First-principles data

Crystal  Symmetry  Case  Method  Remark  Result
ZnV2Ga4  I4/mmm  -  PBEsol+DMFT  -  electronic specific-heat coefficient γ 12.292 mJ/(mol K²)
Ta5WRu4  P4/mmm  (1 1 0) facet, thickness t = 4.5 Å  PBEsol+DMFT  -  electronic specific-heat coefficient γ 26.79 mJ/(mol K²)
BaAgSn  P63/mmc  -  r²SCAN  -  E_above_hull 56 meV atom⁻¹; cohesive energy (E_coh) 3.25 eV per atom; total DOS at the Fermi energy 1.01 per eV per atom; unrenormalized Sommerfeld coefficient γ_0 7.14 mJ/(mol K²); ρ_calc 6.12 g cm⁻³; DFT+SOC formation energy -0.530 eV per atom
amorphous Sn0.57Al0.35Zn0.08O1.745  -  -  r2SCAN+rVV10  a learned potential made the glass  S_vib(300 K) 2.09 k_B per atom; phonon zero-point energy 75.4 meV atom⁻¹
Sn3TeSe8  R-3m  -  r2SCAN+rVV10  -  E_above_hull 14 meV atom⁻¹; cohesive energy (E_coh) 3.20 eV per atom; total DOS at the Fermi energy 0.05 per eV per atom; unrenormalized Sommerfeld coefficient γ_0 1.3 mJ/(mol K²); ρ_calc 5.72 g cm⁻³; DFT+SOC formation energy -0.315 eV per atom
Ir2Co2NiAl5  C2/m  -  PBEsol+DMFT  -  electronic specific-heat coefficient γ 25.45 mJ/(mol K²)
YSi2  C2/m  -  r²SCAN  -  S_vib(50 K) 4.2 J/(mol K); S_vib(100 K) 19.8 J/(mol K); S_vib(200 K) 52.2 J/(mol K); S_vib(298 K) 77.1 J/(mol K); S_vib(600 K) 126.0 J/(mol K); S_vib(1000 K) 163.2 J/(mol K)
Ni2Cu3  P4132  double counting: fixed, bands: pbesol, kelvin: 600  PBEsol+DMFT at 600 K with a fixed double counting  -  smaller of the magnetic-ion shares of the valence and conduction band edge states in DMFT, taken as 0 when no gap exists or a wide band sets it 0.00 %; electronic heat capacity coefficient by DMFT 11.5 mJ/(mol K²)